Computed values

r2SCAN+U gives BiFeO3 (space group P41) a net moment per formula unit of 0.00 μB.
DFT (PBEsol) predicts that GdCoNi4 (space group Cmmm) (remark: another spin order may be lower) has a magnetic moment per formula unit of 9.62 μB.
r2SCAN meta-GGA gives CoNi4Pt3 (space group P4/mmm) a magnetic moment of 6.25 μB/formula unit.
DFT (PBEsol) gives TiBiRu2O6 (space group R3) (remark: another spin order may be lower) a net moment per formula unit of 0.97 μB.
PBE+U gives K2Ti7Mn2O19 (space group C2/m) a total magnetic moment per formula unit of 0.00 μB.
DFT (PBEsol) predicts that ThCr2Si2-type ErFe2Ge2 (space group I4/mmm) has a magnetic moment per formula unit of 4.14 μB.
r2SCAN meta-GGA predicts that Ti7Pt8ZnSi8 (space group F-43m) has a total spin moment of 0.00 μB/formula unit.
mBEEF predicts that Mo2W2ReS9Te (space group Cm) (remark: another spin order may be lower) has a total magnetic moment per formula unit of 0.72 μB.
HSE06 hybrid DFT predicts that MnIr3O8 (space group R-3m) (remark: another spin order may be lower) has a magnetic moment of 2.00 μB/formula unit.
r2SCAN meta-GGA predicts that ThCr2Si2-type SrPd2Sb2 (space group I4/mmm) has a total magnetic moment of 0.00 μB/formula unit.
revTPSS predicts that Cu2MnSiS3Se (space group Cm) (remark: another spin order may be lower) has a magnetic moment of 5.00 μB per formula unit.
r2SCAN+rVV10 gives BiF5 (space group P4/nbm) a net magnetic moment of 0.00 μB/formula unit.
optPBE-vdW predicts that BaCoBi2 (space group Cmcm) has a total spin moment of 0.34 μB/formula unit.
r2SCAN meta-GGA gives LiThCu4 (space group F-43m) a total spin moment per formula unit of 0.00 μB.
r2SCAN+rVV10 gives LiCuIn2S4 (space group I-4) a net moment of 0.00 μB/formula unit.
B3LYP gives Zn15Be16SnSe32 (space group I-4) a total spin moment per formula unit of 0.00 μB.